Calculated properties

- K3CuO3 in Cmcm: r²SCAN unit cell volume (28 atoms) 528.6 Å³
- HfNi<sub>4</sub>Si in Cmmm, no. 65: r²SCAN unit cell volume 148.6 Å³, number of atoms in the cell 12
- RuVO<sub>5</sub> in P2<sub>1</sub>/c, no. 14: r2SCAN+rVV10 conventional cell volume (Z = 4) 289.8 Å³, volume per atom 10.35 Å³
- BaCa<sub>2</sub>Sb<sub>2</sub> in P-3m1, no. 164: PBE unit-cell volume 199.5 Å³, number of atoms in the cell 5
- InAlBN3 in Cm: PET-OMAD-S+D3(BJ) (machine-learned potential) cell volume (12 atoms) 118.9 Å³
- Ca<sub>3</sub>Fe<sub>2</sub>Si<sub>3</sub>O<sub>12</sub> in Ia-3d, no. 230: HSE06+D3 cell volume (160 atoms) 1717 Å³
- Mg<sub>2</sub>Sr in I4<sub>1</sub>/amd, no. 141: PET-OMat-S (machine-learned potential) unit-cell volume (12 atoms) 374.0 Å³
- Th<sub>2</sub>TaIr<sub>5</sub>O<sub>2</sub> in I4/mmm, no. 139: r²SCAN unit-cell volume (20 atoms) 343.6 Å³, volume per atom 17.18 Å³
- LaNi<sub>4</sub>Pt in Cmmm, no. 65: optB88-vdW volume of the conventional unit cell (12 atoms) 182.0 Å³
- Nb2SN in P63/mmc: PBEsol unit cell volume 105.5 Å³, number of formula units Z 2
- ZnBeF<sub>4</sub> in Pnma, no. 62: r²SCAN unit cell volume (Z = 4) 268.3 Å³, volume per atom 11.18 Å³
- tetragonal CaC<sub>2</sub>: WC unit-cell volume 92.26 Å³, number of atoms in the cell 6, volume per atom 15.38 Å³
- KH in P63/mmc: PET-OMAD-S (machine-learned potential) unit cell volume 87.65 Å³, number of formula units Z 2, volume per atom 21.91 Å³
- CoPt5Si3 in I-4m2: HSE06 volume of the conventional unit cell (18 atoms) 263.4 Å³
- KNiF4 in P4/mmm: r2SCAN+U volume of the unit cell 85.56 Å³, number of formula units Z 1, volume per atom 14.26 Å³
- BaBiBS4 in P-1: r²SCAN unit cell volume (14 atoms) 357.0 Å³
- AgCu<sub>2</sub>Al in P-6m2, no. 187: rev-vdW-DF2 cell volume V 66.16 Å³, number of atoms in the cell 4, volume per atom 16.54 Å³
- Cu3PBi in Pmm2: PBE+D3(BJ) unit cell volume 87.42 Å³, number of formula units Z 1
- PbH<sub>2</sub>S<sub>2</sub> in P-3m1, no. 164: vdW-DF unit-cell volume (Z = 1) 115.0 Å³
- Zr<sub>4</sub>PtCu in I422, no. 97: r²SCAN cell volume (Z = 2) 235.7 Å³
- TaNbO<sub>4</sub> in Pmmm, no. 47: PBEsol unit-cell volume 139.4 Å³, number of atoms in the cell 12
- MnFeCo<sub>6</sub>B<sub>4</sub> in Amm2, no. 38: PBEsol volume of the unit cell 204.6 Å³, number of formula units Z 2
- LaV<sub>6</sub>Sn<sub>5</sub> in R-3m, no. 166: PBE unit cell volume (hexagonal axes) 1365 Å³, number of atoms in the cell 72, volume per atom 18.96 Å³
- Cu<sub>3</sub>AlGa<sub>2</sub>O<sub>6</sub> in C2/m, no. 12: MACE-MPA-0 (machine-learned potential) conventional cell volume (24 atoms) 265.8 Å³